formula, symmetry, lab value, method, result
ScAu3, Pmmn, -, PBEsol+SOC, λ_e-ph 0.28; proportion of the total e-ph coupling strength λ carried by the three lowest-lying branches 27 %; SC transition temperature (Tc) 0.00 K; anisotropic superconducting transition temperature 0.00 K; Sommerfeld constant γ including the electron-phonon factor (1 + λ) 4.7 mJ/(K² mol of formula units); spin-summed density of states at the Fermi energy 0.39 per eV per atom
In6LaY5, "Immm, orthorhombic", -, DFT-r2SCAN, λ_e-ph 0.28; proportion of the total e-ph coupling strength λ carried by the three lowest-lying branches 23 %; SC transition temperature (Tc) 0.00 K; anisotropic superconducting transition temperature 0.00 K; Sommerfeld constant γ including the electron-phonon factor (1 + λ) 17 mJ/(K² mol of formula units); spin-summed density of states at the Fermi energy 0.46 per eV per atom
Mo3Ta, "Immm, orthorhombic", -, DFT-r2SCAN, λ_e-ph 0.24; proportion of the total e-ph coupling strength λ carried by the three lowest-lying branches 26 %; SC transition temperature (Tc) 0.00 K; anisotropic superconducting transition temperature 0.00 K; Sommerfeld constant γ including the electron-phonon factor (1 + λ) 4.9 mJ/(K² mol of formula units); spin-summed density of states at the Fermi energy 0.42 per eV per atom
Hf3Te2, "I4/mmm, tetragonal", -, PBEsol+SOC, λ_e-ph 0.38; proportion of the total e-ph coupling strength λ carried by the three lowest-lying branches 64 %; SC transition temperature (Tc) 0.11 K; anisotropic superconducting transition temperature 0.13 K; T_c^McMillan 0.12 K; Allen–Dynes T_c 0.13 K
Ir2La, "Fd-3m, cubic", superconducting temperature = 0.48 K, DFT-r2SCAN, λ_e-ph 0.27; proportion of the total e-ph coupling strength λ carried by the three lowest-lying branches 20 %; SC transition temperature (Tc) 0.00 K; anisotropic superconducting transition temperature 0.00 K; Sommerfeld constant γ including the electron-phonon factor (1 + λ) 2.5 mJ/(K² mol of formula units); spin-summed density of states at the Fermi energy 0.28 per eV per atom
Ag3AlY4, "P4/mmm, tetragonal", -, DFT-r2SCAN, λ_e-ph 0.47; proportion of the total e-ph coupling strength λ carried by the three lowest-lying branches 31 %; SC transition temperature (Tc) 0.45 K; anisotropic superconducting transition temperature 0.49 K; T_c^McMillan 0.54 K; Allen–Dynes T_c 0.55 K
LaPbPd, "P-62m, hexagonal", -, PBEsol+SOC, λ_e-ph 0.19; proportion of the total e-ph coupling strength λ carried by the three lowest-lying branches 19 %; SC transition temperature (Tc) 0.00 K; anisotropic superconducting transition temperature 0.00 K; Sommerfeld constant γ including the electron-phonon factor (1 + λ) 2.6 mJ/(K² mol of formula units); spin-summed density of states at the Fermi energy 0.31 per eV per atom
Sc3Mg4Al, Immm, -, DFT-r2SCAN, λ_e-ph 0.26; proportion of the total e-ph coupling strength λ carried by the three lowest-lying branches 30 %; SC transition temperature (Tc) 0.00 K; anisotropic superconducting transition temperature 0.00 K; Sommerfeld constant γ including the electron-phonon factor (1 + λ) 16 mJ/(K² mol of formula units); spin-summed density of states at the Fermi energy 0.68 per eV per atom
CdEr2Ge2, "P4/mbm, tetragonal", -, DFT-r2SCAN, "λ_e-ph 0.28; proportion of the total e-ph coupling strength λ carried by the three lowest-lying branches 20 %; superconducting T_c without 4f moments 0.00 K; T_c (anisotropic gap, no 4f moments) 0.00 K; Sommerfeld constant γ including the electron-phonon factor (1 + λ) 4.1 mJ/(K² mol of formula units); spin-summed density of states at the Fermi energy 0.27 per eV per atom"
BCNiZr, "P4/nmm, tetragonal", -, DFT-r2SCAN, λ_e-ph 0.58; proportion of the total e-ph coupling strength λ carried by the three lowest-lying branches 21 %; SC transition temperature (Tc) 4.6 K; anisotropic superconducting transition temperature 6.3 K; T_c^McMillan 5.3 K; Allen–Dynes T_c 5.4 K
LaRuSi2, "P21/m, monoclinic", -, DFT-r2SCAN, λ_e-ph 0.54; proportion of the total e-ph coupling strength λ carried by the three lowest-lying branches 26 %; SC transition temperature (Tc) 1.9 K; anisotropic superconducting transition temperature 2.5 K; T_c^McMillan 2.3 K; Allen–Dynes T_c 2.3 K
AgMgY, "P-62m, hexagonal", -, DFT-r2SCAN, λ_e-ph 0.41; proportion of the total e-ph coupling strength λ carried by the three lowest-lying branches 26 %; SC transition temperature (Tc) 0.26 K; anisotropic superconducting transition temperature 0.27 K; T_c^McMillan 0.31 K; Allen–Dynes T_c 0.31 K
CoTe2, P-3m1, -, PBEsol+SOC, λ_e-ph 0.47; proportion of the total e-ph coupling strength λ carried by the three lowest-lying branches 57 %; SC transition temperature (Tc) 0.60 K; anisotropic superconducting transition temperature 0.71 K; T_c^McMillan 0.72 K; Allen–Dynes T_c 0.74 K
Au3Hf2Rh, "P4mm, tetragonal", -, DFT-r2SCAN, λ_e-ph 0.60; proportion of the total e-ph coupling strength λ carried by the three lowest-lying branches 57 %; SC transition temperature (Tc) 1.1 K; anisotropic superconducting transition temperature 1.7 K; T_c^McMillan 1.3 K; Allen–Dynes T_c 1.4 K
ω-hafnium, -, "Hf (P63/mmc): electron–phonon coupling constant = 0.34 (by McMillan's formula, from Tc and Debye temperature, mu* = 0.13), superconducting temperature = 0.13 K (crystalline element)", PBEsol+SOC, λ_e-ph 0.42; proportion of the total e-ph coupling strength λ carried by the three lowest-lying branches 41 %; SC transition temperature (Tc) 0.30 K; anisotropic superconducting transition temperature 0.33 K; T_c^McMillan 0.34 K; Allen–Dynes T_c 0.35 K
TaMoN, P4/nmm, -, DFT-r2SCAN, λ_e-ph 0.41; proportion of the total e-ph coupling strength λ carried by the three lowest-lying branches 38 %; SC transition temperature (Tc) 0.48 K; anisotropic superconducting transition temperature 5.7 K; T_c^McMillan 0.56 K; Allen–Dynes T_c 0.56 K